Simulation summary

BaPdSbO₆ in P312 by r2SCAN -> E_hull 103 meV atom⁻¹, cohesive energy 4.34 eV/atom, DOS at EF 0.45 per eV per atom, unrenormalized Sommerfeld coefficient γ0 9.54 mJ/(mol K²), crystal density 5.49 g cm⁻³, formation energy with SOC -1.476 eV/atom